First-principles data

compound	symmetry	theory	result
orthorhombic Sc3Co	Cmcm, orthorhombic	r2SCAN meta-GGA	Drude plasma frequency 1.72 eV; √⟨v_F²⟩ 1.78 ×10⁵ m/s; resistivity–mean free path product (ρλ) 33.4 ×10⁻¹⁶ Ω m²; lowest Drude plasma frequency 1.39 eV; maximum plasma energy ħω_p 1.99 eV; resistivity scaling figure of merit ρλ for the best axis 26.6 ×10⁻¹⁶ Ω m²
triclinic Li6Nb2O7	P-1, triclinic	r2SCAN meta-GGA	avg. Bader charge (Li) 0.90 e; avg. Bader charge (Nb) 2.35 e; avg. Bader charge (O) -1.44 e